Calculated properties

With MACE-MPA-0+D3(BJ) (machine-learned potential), we obtain for LiMgTlO3 (Imm2) a lowest optical phonon at the zone centre (negative if imaginary) of 113.7 cm⁻¹.
Calculations on Pb3SnTe4 (R-3m) with DFT-LDA (remark: doubtful: it includes the strain energy of another functional's geometry) yield a formation energy of -0.31 eV per atom.
With r²SCAN, we obtain for Hf3Co2Si3 (Cmcm) a shear modulus of 112 GPa and a Young's modulus of 279 GPa.
With r²SCAN, we obtain for Ba2AlO3F (P4/nmm) a volume of 15.1 Å³ per atom.
Calculations on Fe2SnI8 (C2/m) with r2SCAN+U+rVV10 yield a sizes of spin moments (with spin-orbit coupling, Fe) of 3.77 μB.
With r2SCAN+rVV10, we obtain for orthorhombic BiF3(010) on top of cubic SiC2N4(100) a shortest distance across of 1.61 Å.
Calculations on Sr2Ag3Sn2 (C2/m) with r²SCAN yield an electrons per atom (filled shells, Ag 4d) of 9.9, a band centre from the Fermi level (filled shells, Ag 4d) of -4.89 eV, an electrons per atom (filled shells, Sn 5s) of 1.7, a band centre from the Fermi level (filled shells, Sn 5s) of -7.18 eV, an electrons per atom (filled shells, Sn 5p) of 3.6 and a band centre from the Fermi level (filled shells, Sn 5p) of -2.07 eV.
With the RPA on formation and cohesion (on r2SCAN's orbitals), we obtain for PdCu3Au4 (P4/mmm) a cohesive energy by the RPA of 3.41 eV per atom and a formation energy by the RPA of -0.10 eV per atom.
Calculations on Si36.8B5O12.2N46 glass with r2SCAN with HSE06's shift (remark: a learned potential made the glass) yield a calculated Tauc gap of 4.674 eV and a refractive index at 633 nm of 1.956.
Calculations on tetragonal Zr9S2(001) on top of trigonal ZrSe2(0001) with r2SCAN+rVV10 (remark: this method failed a lab check: work of separation) yield a work of separation of 1.93 J/m².
With r2SCAN+rVV10, we obtain for orthorhombic ZrPtGe(100) on top of monoclinic ScTaO4(11-1) a shortest distance across of 2.07 Å and an interface dipole of -0.70 eV.
Calculations on GaAl2Te3 (C2/m) (for T = 600 K) with r2SCAN+rVV10 yield a lattice thermal conductivity (a) of 0.91 W/(m K), a lattice thermal conductivity (b) of 5.2 W/(m K) and a lattice thermal conductivity (c) of 1.2 W/(m K).